Computed values

Within HSE12s, Al₂Ag₂La (I4/mmm, #139) is found to have a density of states within about 0.2 eV of the Fermi level of 0.481 states/eV per atom.
Within MS-B86bl, NiAg₃ (P4/mmm, #123) is found to have a density of states within about 0.2 eV of the Fermi level of 0.622 states/eV per atom and a mean Fermi velocity of 4.887 10⁵ m/s.
ZrV2Al2 (P4/mbm) was studied in vdW-DF2, where its density of states within about 0.2 eV of the Fermi level equals 1.007 states/eV per atom.
Al₃Pd₄La (R3̄m, #166) was studied in SCAN, where its density of states within about 0.2 eV of the Fermi level equals 0.417 states/eV per atom.
Ni₃P₂ (P4̄m2, #115) (uniaxial strain ∥ [100]: +3%) was studied in DFT-r2SCAN, where its density of states within about 0.2 eV of the Fermi level equals 0.724 states/eV per atom, its energy relative to the unstrained cell equals 3.427 meV/atom and its uniaxial stress, positive in tension equals 2.533 GPa.
CaAg2Ge2 (I4/mmm) (-2% uniaxial strain along [110]) was studied in OFR2, where its density of states within about 0.2 eV of the Fermi level equals 0.295 states/eV per atom, its energy relative to the unstrained cell equals 1.884 meV/atom and its uniaxial stress, positive in tension equals -1.586 GPa.
Zn₂AuLa (Cmcm, #63) was studied in DFT-PBEsol, where its density of states within about 0.2 eV of the Fermi level equals 0.616 states/eV per atom, its shear modulus (Hill average) equals 29.67 GPa, its Young's modulus (Hill average) equals 79.84 GPa, its Poisson's ratio (Hill average) equals 0.346, its longitudinal speed of sound in a polycrystal equals 3.590 km/s and its transverse speed of sound in a polycrystal equals 1.744 km/s.
Within r2SCAN-L, Pd₄RhSc₅ (P4/mmm, #123) is found to have a density of states within about 0.2 eV of the Fermi level of 0.621 states/eV per atom.
Within SCAN, CrMoO3 (R-3c) is found to have a density of states within about 0.2 eV of the Fermi level of 0.780 states/eV per atom, a spin polarisation near the Fermi level of 10.49 % and a largest spin moment on one atom of 3.585 μB.
SnNb₂Se₆ (P3̄m1, #164) was studied in r2SCAN+D3(BJ), where its density of states within about 0.2 eV of the Fermi level equals 0.494 states/eV per atom.
Within SOGGA, LaSi₃ (Pmmn, #59) is found to have a density of states within about 0.2 eV of the Fermi level of 0.468 states/eV per atom.
Zn₃Ag₂Sc₃ (P6̄2m, #189) was studied in DFT-HSE06, where its density of states within about 0.2 eV of the Fermi level equals 0.655 states/eV per atom.
Within WC, MgYRh2Ga2 (P-3m1) is found to have a density of states within about 0.2 eV of the Fermi level of 0.346 states/eV per atom.
Within DFT (LDA), SnAg₂STe₂ (P3m1, #156) is found to have a density of states within about 0.2 eV of the Fermi level of 0.624 states/eV per atom.
VH (Cccm, #66) (fixed TaH cell) was studied in DFT-PBEsol, where its density of states within about 0.2 eV of the Fermi level equals 0.506 states/eV per atom and its mean Fermi velocity equals 3.105 10⁵ m/s.
Within DFT-r2SCAN, the (10-10) surface of Mg3Y3IrPt2 (P-62m) (12.6 Å film) is found to have a density of states within about 0.2 eV of the Fermi level of 0.622 states/eV per atom.